DFT results

Silicon at the aluminum position (Si_{Al}) in Al2P4Sr3 [#15] was studied in hybrid DFT (HSE06) (remark: further charges may be stable), where its transition level above valence band (+1/-1) equals 1.86 eV and its transition level below conduction band (+1/-1) equals 0.11 eV.
Cs3AcSb2O6 [P-3m1] was studied in r²SCAN+rVV10, where its electrons per atom (filled shells, Cs 5p) equals 5.9, its band centre from the valence band top (filled shells, Cs 5p) equals -7.33 eV, its electrons per atom (filled shells, Ac 6d) equals 1.3, its band centre from the valence band top (filled shells, Ac 6d) equals -2.89 eV, its electrons per atom (filled shells, Ac 5f) equals 0.6 and its band centre from the valence band top (filled shells, Ac 5f) equals -2.10 eV.